K2In2S3Te [C2], +2% biaxial strain parallel to (010) by HSE06 -> maximum distance from Te to its first-shell neighbors 2.815 Å, (010) out-of-plane strain -1.494 %
TeO2 [Fdd2], +1% biaxial strain in the (001) plane by r²SCAN -> maximum distance from Te to its first-shell neighbors 2.139 Å, (001) out-of-plane strain -0.939 %
Cu2SnTe3 [Cc], -2% uniaxial strain parallel to [001] by r²SCAN -> maximum distance from Te to its first-shell neighbors 2.863 Å, average transverse strain 0.611 %